Calculated properties

Calculations on the barium zinc phosphide BaZn<sub>2</sub>P<sub>2</sub> (P-3m1) (temperature: 300) with Boltzmann equation in PET-MAD, on a structure that the potential relaxed and DFT didn't yield a mean lattice thermal conductivity at 300 K by the Boltzmann equation in a learned potential of 6.75 W/(m K), a lattice thermal conductivity in its best direction at 300 K by the Boltzmann equation in a learned potential of 6.75 W/(m K), a lattice thermal conductivity in its worst direction at 300 K by the Boltzmann equation in a learned potential of 6.75 W/(m K), a ratio of the best direction's lattice thermal conductivity to the worst's at 300 K by the Boltzmann equation in a learned potential of 1.00, a mean lattice thermal conductivity with one isotope of each element at 300 K by the Boltzmann equation in a learned potential of 6.97 W/(m K) and a mean width of the phonons, as a share of their frequency, at 300 K by the Boltzmann equation in a learned potential of 2.02 %. With Boltzmann equation in PET-OMat, on a structure that the potential relaxed and DFT didn't, we obtain for Mg4MnO5 (R-3m) (temperature: 300, grain: 20) a mean lattice thermal conductivity at 300 K by the Boltzmann equation in a learned potential of 13.77 W/(m K), a mean lattice thermal conductivity with one isotope of each element at 300 K by the Boltzmann equation in a learned potential of 14.65 W/(m K), a mean width of the phonons, as a share of their frequency, at 300 K by the Boltzmann equation in a learned potential of 1.35 %, a share of the heat-carrying phonons' scattering that is by four-phonon collisions at 300 K by the Boltzmann equation in a learned potential of 10.1 %, a free path beyond which half of the heat is carried at 300 K by the Boltzmann equation in a learned potential of 12.7 nm and a mean lattice thermal conductivity in grains of 20 nm at 300 K by the Boltzmann equation in a learned potential of 8.14 W/(m K). With Boltzmann equation in PET-MAD, on a structure that the potential relaxed and DFT didn't, we obtain for InGe<sub>2</sub>As (R3m) (temperature: 300) a mean lattice thermal conductivity at 300 K by the Boltzmann equation in a learned potential of 19.92 W/(m K), a lattice thermal conductivity in its best direction at 300 K by the Boltzmann equation in a learned potential of 20.26 W/(m K), a lattice thermal conductivity in its worst direction at 300 K by the Boltzmann equation in a learned potential of 19.23 W/(m K), a ratio of the best direction's lattice thermal conductivity to the worst's at 300 K by the Boltzmann equation in a learned potential of 1.05, a mean lattice thermal conductivity with one isotope of each element at 300 K by the Boltzmann equation in a learned potential of 20.46 W/(m K) and a mean width of the phonons, as a share of their frequency, at 300 K by the Boltzmann equation in a learned potential of 0.80 %. Calculations on LuSI (Pmmn) (temperature: 300) with Boltzmann equation in PET-MAD, on a structure that the potential relaxed and DFT didn't yield a mean lattice thermal conductivity at 300 K by the Boltzmann equation in a learned potential of 2.94 W/(m K), a lattice thermal conductivity in its best direction at 300 K by the Boltzmann equation in a learned potential of 4.90 W/(m K), a lattice thermal conductivity in its worst direction at 300 K by the Boltzmann equation in a learned potential of 0.25 W/(m K), a ratio of the best direction's lattice thermal conductivity to the worst's at 300 K by the Boltzmann equation in a learned potential of 19.89, a mean lattice thermal conductivity with one isotope of each element at 300 K by the Boltzmann equation in a learned potential of 2.96 W/(m K) and a mean width of the phonons, as a share of their frequency, at 300 K by the Boltzmann equation in a learned potential of 1.90 %. Calculations on Cs4BiSb3 (P21) (temperature: 300) with Boltzmann equation in PET-MAD, on a structure that the potential relaxed and DFT didn't yield a mean lattice thermal conductivity at 300 K by the Boltzmann equation in a learned potential of 0.21 W/(m K), a lattice thermal conductivity in its best direction at 300 K by the Boltzmann equation in a learned potential of 0.29 W/(m K), a lattice thermal conductivity in its worst direction at 300 K by the Boltzmann equation in a learned potential of 0.14 W/(m K), a ratio of the best direction's lattice thermal conductivity to the worst's at 300 K by the Boltzmann equation in a learned potential of 2.02, a mean lattice thermal conductivity with one isotope of each element at 300 K by the Boltzmann equation in a learned potential of 0.21 W/(m K) and a mean width of the phonons, as a share of their frequency, at 300 K by the Boltzmann equation in a learned potential of 5.14 %. Calculations on the yttrium cobalt oxide Y<sub>3</sub>CoO<sub>6</sub> (R-3) (temperature: 300) with Boltzmann equation in PET-MAD, on a structure that the potential relaxed and DFT didn't yield a mean lattice thermal conductivity at 300 K by the Boltzmann equation in a learned potential of 10.16 W/(m K), a lattice thermal conductivity in its best direction at 300 K by the Boltzmann equation in a learned potential of 11.09 W/(m K), a lattice thermal conductivity in its worst direction at 300 K by the Boltzmann equation in a learned potential of 8.30 W/(m K), a ratio of the best direction's lattice thermal conductivity to the worst's at 300 K by the Boltzmann equation in a learned potential of 1.34, a mean lattice thermal conductivity with one isotope of each element at 300 K by the Boltzmann equation in a learned potential of 10.16 W/(m K) and a mean width of the phonons, as a share of their frequency, at 300 K by the Boltzmann equation in a learned potential of 1.34 %. Calculations on the rubidium silver calcium telluride RbAgCaTe<sub>2</sub> (Cmc2<sub>1</sub>) (temperature: 300) with Boltzmann equation in PET-MAD, on a structure that the potential relaxed and DFT didn't yield a mean lattice thermal conductivity at 300 K by the Boltzmann equation in a learned potential of 0.54 W/(m K), a lattice thermal conductivity in its best direction at 300 K by the Boltzmann equation in a learned potential of 0.69 W/(m K), a lattice thermal conductivity in its worst direction at 300 K by the Boltzmann equation in a learned potential of 0.37 W/(m K), a ratio of the best direction's lattice thermal conductivity to the worst's at 300 K by the Boltzmann equation in a learned potential of 1.88, a mean lattice thermal conductivity with one isotope of each element at 300 K by the Boltzmann equation in a learned potential of 0.54 W/(m K) and a mean width of the phonons, as a share of their frequency, at 300 K by the Boltzmann equation in a learned potential of 6.28 %.